Simulation summary

Lu<sub>3</sub>Ta<sub>2</sub>N<sub>5</sub>O<sub>2</sub> (I4/mmm)
functional: MACE-MPA-0 (machine-learned potential)
unit cell volume (24 atoms): 313.4 Å³

Sb<sub>3</sub>As (R-3m)
functional: SevenNet-l3i5 (machine-learned potential)
cell volume V (hexagonal axes): 721.8 Å³
number of formula units Z: 6

matlockite-type LaOCl
functional: vdW-DF3-opt2
volume of the conventional unit cell: 115.3 Å³
number of formula units Z: 2
volume per atom: 19.21 Å³

Li<sub>3</sub>Ti<sub>2</sub>VO<sub>6</sub> (C2/m)
functional: DFT (r2SCAN)
cell volume V: 215.3 Å³
number of formula units Z: 2

Ir<sub>11</sub>Pt<sub>2</sub>HgSn<sub>12</sub>Bi<sub>2</sub> (R-3m)
functional: DFT (r2SCAN)
unit cell volume (hexagonal axes): 1733 Å³
number of atoms in the cell: 84

HgAl2Te4 (I-4)
functional: r2SCAN+rVV10
unit cell volume (14 atoms): 449.8 Å³
volume per atom: 32.13 Å³

CdCl<sub>2</sub> (R-3m)
functional: rev-vdW-DF2
unit cell volume (hexagonal axes, Z = 3): 224.0 Å³
volume per atom: 24.89 Å³

NbTeI (C2/m)
functional: r2SCAN+D4
unit cell volume: 355.7 Å³
number of atoms in the cell: 12

NaMn<sub>4</sub>O<sub>8</sub> (C2/m)
functional: PBE+U
volume of the unit cell: 347.9 Å³
number of atoms in the cell: 26

SrBiBS<sub>4</sub> (C2/m)
functional: PET-MAD-S 1.6+D3(BJ) (machine-learned potential)
unit-cell volume: 644.4 Å³
number of atoms in the cell: 28

Fe2Ni (Cmme)
functional: MACE-MPA-0 (machine-learned potential)
volume of the unit cell: 140.0 Å³
number of atoms in the cell: 12

Zr<sub>3</sub>NbRu<sub>4</sub>B<sub>8</sub> (Pm)
functional: DFT (r2SCAN)
volume of the unit cell (16 atoms): 180.3 Å³

CuAl3 (Pm-3m)
functional: DFT (PBE)
volume of the unit cell: 60.65 Å³
number of atoms in the cell: 4
volume per atom: 15.16 Å³

Ca<sub>3</sub>Ga<sub>3</sub>Si<sub>2</sub>TaO<sub>14</sub> (P321)
functional: DFT (r2SCAN)
cell volume V: 285.0 Å³
number of formula units Z: 1

InSbSe<sub>2</sub>Te (R3m)
functional: MACE-MPA-0+D3(BJ) (machine-learned potential)
volume of the unit cell (hexagonal axes, Z = 3): 412.6 Å³
volume per atom: 27.50 Å³

LiSiS (P-3m1)
functional: r2SCAN+rVV10
unit-cell volume: 110.9 Å³
number of formula units Z: 2

ScCu<sub>5</sub> (F-43m)
functional: DFT (r2SCAN)
volume of the unit cell: 316.5 Å³
number of atoms in the cell: 24

infinite-layer CaFeO<sub>2</sub> (P4/mmm)
functional: CHGNet 0.3.0 (machine-learned potential)
cell volume (4 atoms): 51.53 Å³
volume per atom: 12.88 Å³

Pd<sub>3</sub>PtS<sub>4</sub> (Fmmm)
functional: PET-OMat-S (machine-learned potential)
unit-cell volume: 615.9 Å³
number of atoms in the cell: 32
volume per atom: 19.25 Å³

CSi<sub>11</sub> (C2)
functional: PET-OMat-S (machine-learned potential)
cell volume V: 440.1 Å³
number of atoms in the cell: 24
volume per atom: 18.34 Å³

L12 Fe3Pt (Pm-3m)
functional: MEAM (force field)
cell volume (4 atoms): 50.44 Å³
volume per atom: 12.61 Å³

SrZrO2S (P4mm)
functional: DFT (LDA)
unit-cell volume: 87.30 Å³
number of formula units Z: 1

SnGeS<sub>2</sub>Se<sub>2</sub> (C2)
functional: PET-OMAD-S (machine-learned potential)
remark: doubtful: it relaxed to a cell whose proportions differ from the given one's by over 8%
conventional cell volume: 283.9 Å³
number of formula units Z: 2

Ruddlesden-Popper Ba<sub>2</sub>SnO<sub>4</sub>
functional: DFT (LDA)
unit cell volume: 222.1 Å³
number of formula units Z: 2

Au2Ta2P3Cl3 (Amm2)
functional: DFT (PBE)
cell volume V: 391.8 Å³
number of formula units Z: 2

Sb3Se4 (R-3m)
functional: r2SCAN+D4
volume of the conventional unit cell (hexagonal axes): 571.8 Å³
number of formula units Z: 3

Sc<sub>2</sub>InAgSe<sub>4</sub> (P2/m)
functional: PET-MAD-S 1.6 (machine-learned potential)
unit cell volume: 189.2 Å³
number of atoms in the cell: 8
volume per atom: 23.65 Å³

ZrV<sub>2</sub>N<sub>3</sub> (P-3m1)
functional: PET-OMat-S (machine-learned potential)
unit-cell volume (6 atoms): 59.54 Å³
volume per atom: 9.924 Å³

MoSe<sub>3</sub> (Pm-3m)
functional: DFT (PBE)
unit cell volume (Z = 1): 120.9 Å³

V3CrB8 (P6/mmm)
functional: hybrid DFT (HSE06)
unit cell volume (Z = 1): 93.03 Å³
volume per atom: 7.752 Å³

K<sub>2</sub>TaNbO<sub>6</sub> (P4/mmm)
functional: DFT (PBE)
volume of the conventional unit cell: 130.8 Å³
number of formula units Z: 1

Ga<sub>2</sub>IClBr<sub>4</sub> (P1)
functional: HSE06+D3(BJ)
cell volume V (8 atoms): 221.0 Å³
volume per atom: 27.62 Å³